A native Cu interstitial in CuAu-ordered CuInS₂ was studied in r²SCAN with HSE06 band edges, where its (+1/0) defect level above the top of the valence band equals 1.11 eV and its (+1/0) defect level below the bottom of the conduction band equals 0.01 eV. Within r²SCAN with HSE06 band edges, Fe on Ge's site in Ag8GeS6 (Pna21) (remark: further charges may be stable) is found to have a (0/-1) defect level above the top of the valence band of 0.69 eV and a (0/-1) defect level below the bottom of the conduction band of 0.84 eV. Within r²SCAN+rVV10, K₂Ag₂SnSe₄ (P2/c) is found to have a density of states effective mass for electrons of 0.25 m0, a 300 K effective density of conduction-band states NC of 3.1e+18 per cm³, a gap to the next-higher conduction band of 0.92 eV, a hole eff. mass of 1.3 m0, a m*_DOS,h of 4.5 m0 and a Nv at room temperature of 2.4e+20 per cm³. Rb₃TlZn₂F₈ (P3̄m1) was studied in r2SCAN, where its energy above the hull (EAH) equals 114 meV per atom, its cohesive energy of the solid equals 3.61 eV per atom, its density equals 4.39 g/cm^3 and its DFT+SOC formation energy equals -2.575 eV per atom. Within HSE06, interstitial Cl in amorphous HfO2 (remark: this method missed its lab check; a learned potential made the glass) is found to have a site-to-site standard deviation of the vertical transition level (+1 → 0) relative to the valence band maximum of 0.13 eV and a site-to-site standard deviation of the vertical transition level (0 → -1) relative to the valence band maximum of 0.31 eV. Within r²SCAN+U, Sr4Cr3O9 (P1) is found to have a theoretical energy band gap of 1.1 eV. Within HSE06 + spin-orbit coupling, holes in the valence band of Ca₂ZnSi₂O₇ (P4̄2₁m) is found to have a thermopower at room temperature for a doping level of 1e+18 cm⁻³ of 659 μV/K, a thermopower at room temperature for a doping level of 1e+19 cm⁻³ of 461 μV/K, a thermopower at room temperature for a doping level of 1e+20 cm⁻³ of 267 μV/K and a thermopower at room temperature for a doping level of 1e+21 cm⁻³ of 103 μV/K. I-42d ZnSnP2(110) on P-4m2 Ga2AsP(100) [zincblende (110)] was studied in HSE06 (remark: not checked against measurements), where its ΔEv (film relative to the substrate) equals -0.13 eV and its ΔEc (film relative to the substrate) equals -0.18 eV.